Computed values

Fe7Co in Im-3m, O_i | r²SCAN | volume change on inserting one O atom 9.0 Å³ | net spin moment change of the simulation cell after inserting one oxygen atom 1.49 μB